{"formula": "TaMnPd₂ intermetallic", "sg": "I4/mmm, No. 139", "xc": "BEEF-vdW", "remark": "not the ground state", "unit-cell volume (8 atoms) [Å³]": 123.1}
{"formula": "CrMo intermetallic", "sg": "Pm3̄m, No. 221", "xc": "WC", "remark": "doubtful", "unit-cell volume [Å³]": 26.69, "number of formula units Z": 1}
{"formula": "Hf3C2N", "sg": "P-3m1", "xc": "r²SCAN", "unit-cell volume [Å³]": 73.33, "number of formula units Z": 1}
{"formula": "Ga4AlP4As", "sg": "R3m", "xc": "LDA", "unit-cell volume (hexagonal axes, 30 atoms) [Å³]": 612.3, "volume per atom [Å³]": 20.41}
{"formula": "barium lanthanum boride Ba₃LaB₂₄", "sg": "P4/mmm, No. 123", "xc": "r²SCAN", "unit-cell volume [Å³]": 303.8, "number of atoms in the cell": 28}
{"formula": "lanthanum palladium silicide La₂PdSi₃", "sg": "Pmm2, No. 25", "xc": "PBEsol", "unit-cell volume [Å³]": 127.6, "number of atoms in the cell": 6, "volume per atom [Å³]": 21.27}
{"formula": "lutetium magnesium nickel phosphide LuMgNi₂P₂", "sg": "P6₃/mmc, No. 194", "xc": "r²SCAN", "unit-cell volume [Å³]": 181.0, "number of formula units Z": 2}
{"formula": "CoIr2NiSi4", "sg": "Pm", "xc": "SevenNet-0 (machine-learned potential)", "unit-cell volume [Å³]": 105.2, "number of formula units Z": 1}
{"formula": "AgTlGeSe₄", "sg": "I4̄, No. 82", "xc": "r²SCAN", "unit-cell volume [Å³]": 379.4, "number of formula units Z": 2}
{"formula": "barium iron titanium oxide Ba₂FeTiO₆", "sg": "I4/mmm, No. 139", "xc": "r²SCAN", "unit-cell volume [Å³]": 254.4, "number of formula units Z": 2, "volume per atom [Å³]": 12.72}
{"formula": "hafnium titanium molybdenum oxide HfTiMo₂O₁₀", "sg": "P1̄, No. 2", "xc": "r2SCAN+rVV10", "unit-cell volume [Å³]": 201.7, "number of formula units Z": 1}
{"formula": "SnSiO₄", "sg": "P6₃, No. 173", "xc": "rigid-ion Morse (force field)", "remark": "doubtful", "unit-cell volume [Å³]": 270.4, "number of formula units Z": 2, "volume per atom [Å³]": 22.53}